formula  symmetry  functional  result
rubidium hexafluorobismuthate (RbBiF6)  R-3  DFT-r2SCAN  quadrupole coupling size (Bi) 73.4 MHz; highest NQR line (Bi) 12.2 MHz; field gradient Vzz (F) 17.4 ×10²¹ V/m²; field gradient's asymmetry (F) 0.07
CsRb2AsF6  P21/c  DFT-r2SCAN  quadrupole coupling size (Rb) 10.6 MHz; highest NQR line (Rb) 6.03 MHz; field gradient Vzz (As) 0.65 ×10²¹ V/m²; field gradient's asymmetry (As) 0.41; quadrupole coupling size (As) 4.86 MHz; highest NQR line (As) 2.50 MHz
Rb2BaP2O6  C2/m  DFT-r2SCAN  quadrupole coupling size (Ba) 20.3 MHz; highest NQR line (Ba) 10.3 MHz; field gradient Vzz (P) -0.64 ×10²¹ V/m²; field gradient's asymmetry (P) 0.37
BaNi2Sn2  C2/m  DFT-r2SCAN  quadrupole coupling size (Ni) 8.49 MHz; highest NQR line (Ni) 4.79 MHz; field gradient Vzz (Sn) 17.3 ×10²¹ V/m²; field gradient's asymmetry (Sn) 0.11
Ag12ZnAl6  R-3  DFT-r2SCAN  quadrupole coupling size (Al) 1.10 MHz; highest NQR line (Al) 0.296 MHz
Ba6Ga5N  R-3c  DFT-r2SCAN  quadrupole coupling size (N) 0.515 MHz; highest NQR line (N) 0.386 MHz
Ba2PdCuBi2  P-6m2  r2SCAN+rVV10  quadrupole coupling size (Pd) 75.3 MHz; highest NQR line (Pd) 22.6 MHz; field gradient Vzz (Cu) 5.25 ×10²¹ V/m²; field gradient's asymmetry (Cu) 0.00; quadrupole coupling size (Cu) 27.9 MHz; highest NQR line (Cu) 14.0 MHz
CsLi2BaCl5  P4/mmm  r2SCAN+rVV10  quadrupole coupling size (Li) 0.0067 MHz; highest NQR line (Li) 0.0033 MHz; field gradient Vzz (Ba) -2.41 ×10²¹ V/m²; field gradient's asymmetry (Ba) 0.00; quadrupole coupling size (Ba) 13.7 MHz; highest NQR line (Ba) 6.87 MHz